GdO(NO3) in Cmme; r2SCAN+rVV10; magnetic moment: 0.00 μB/formula unit
BeSe2Zn in Pmn21; r2SCAN+rVV10; magnetic moment: 0.00 μB/formula unit
Ag2Al2S3Te in C2; HSE06; magnetic moment: 0.00 μB/formula unit
AgNaSnTe2 in P4/nmm; HSEsol; magnetic moment: 0.00 μB/formula unit